First-principles data

## TlSeS (P2_1/c, #14)
PET-OMat-S (machine-learned potential) results
volume: 30.7 Å³/atom

## KMn(CO3)2 (P-1, #2)
r2SCAN+U results
shear modulus: 28 GPa
Young's modulus: 71 GPa

## amorphous SrTiO3, Cl on O's site
HSE results
remark: this method failed its lab check; a learned potential made the glass
standard deviation over sites of the transition level above valence band (+1/0): 0.15 eV

## SnHg2Cd3Se6 (C2, #5)
r²SCAN results
calculated band gap: 0.00 eV

## RhPdSn(100) slab (Pnma, #62)
r²SCAN results
surface energy: 1.29 J/m2

## BaZnIn2Ge (Imm2, #44)
r²SCAN results
nearest neighbours (In–Ge): 2.71 Å
nearest neighbours (Zn–In): 2.81 Å
nearest neighbours (Ba–Ge): 3.63 Å

## Ca2Rh3P2 (C2/m)
r²SCAN results
bulk modulus: 83 GPa

## Sc6SeO12 (R-3, #148), evaluated at temperature T = 300 K
r²SCAN results
cubic forces at classical thermal displacements percent of harmonic: 13
four phonon percent of heat carrying phonons scattering: 10
tunnelling percent of conductivity: 10